First-principles data

r²SCAN+rVV10 predicts that Ti2Te3 [P2_1/m] has a total ms (with SOC) of 2.00 μB per formula unit. r²SCAN+rVV10 predicts that Y2La2CSb2 [I4/mmm] has a total ms (with SOC) of 1.05 μB per formula unit. r²SCAN+rVV10 gives AlPtSrBa [R3m] a total ms (with SOC) of 0.68 μB per formula unit. DFT-r2SCAN gives Fe3Yb2Si5 [P4/mnc] a total ms (with SOC) of 0.65 μB per formula unit. r²SCAN+rVV10 gives Cd2Eu5Sb5F [Cmcm] a total ms (with SOC) of 34.59 μB per formula unit. DFT-r2SCAN gives SnIn2Y5 [I4/mcm] a total ms (with SOC) of 0.97 μB per formula unit.